We ran hybrid DFT (HSE06) on YTi$_{2}$O$_{5}$F (Pnma) and found that its cell volume is 408.2 Å³ and its number of formula units Z is 4.

We ran DFT (PBEsol) on CoAgBr$_{2}$ (R3m) and found that its cell volume (hexagonal axes, Z = 3) is 288.1 Å³ and its volume per atom is 24.01 Å³.

When ZrNiGe (P6$_{3}$mc) is calculated with DFT (r2SCAN), the cell volume (Z = 2) is 95.28 Å³.

We ran DFT (LDA) on PbGeSSe (Amm2) and found that its cell volume is 181.1 Å³, its number of formula units Z is 2 and its volume per atom is 22.64 Å³.

When Nb$_{2}$Rh (I4/mcm) is calculated with PET-OMat-S (machine-learned potential), the cell volume (Z = 4) is 208.9 Å³.

When MgCu$_{2}$HfTe$_{4}$ (I$\bar{4}$2m) is calculated with WC, the cell volume is 466.6 Å³ and the number of formula units Z is 2.

When PdGeS (Pca2$_{1}$) is calculated with DFT (r2SCAN), the cell volume (12 atoms) is 207.1 Å³.

We ran DFT (r2SCAN) on FeB-type MnB and found that its cell volume is 66.56 Å³, its number of atoms in the cell is 8 and its volume per atom is 8.320 Å³.

When Sr$_{5}$O$_{4}$ (C2/m) is calculated with r2SCAN+rVV10, the cell volume (72 atoms) is 1428 Å³.

When K4SnS4 (P-43m) is calculated with revPBE, the cell volume (9 atoms) is 303.5 Å³.

When Ba$_{2}$RuBO$_{6}$ (Fm$\bar{3}$m) is calculated with DFT (PBEsol) (remark: not the ground state; doubtful), the cell volume (Z = 4) is 443.3 Å³.

We ran r2SCAN+U on CuTi$_{11}$O$_{24}$ (C222) and found that its cell volume is 821.5 Å³ and its number of atoms in the cell is 72.

When ZnZrO3 (Pnma) is calculated with rigid-ion Morse (force field), the cell volume (20 atoms) is 230.5 Å³.

When Ca$_{2}$LiGe (F$\bar{4}$3m) is calculated with PET-OMAD-S (machine-learned potential), the cell volume (16 atoms) is 366.8 Å³.

When Bi$_{4}$STe$_{5}$ (Cm) is calculated with PET-MAD-S 1.6+D3(BJ) (machine-learned potential), the cell volume is 670.1 Å³ and the number of formula units Z is 2.

When Ba$_{4}$Sc$_{2}$Si$_{2}$O$_{11}$ (R$\bar{3}$m) is calculated with hybrid DFT (HSE06), the cell volume (hexagonal axes, 57 atoms) is 822.5 Å³ and the volume per atom is 14.43 Å³.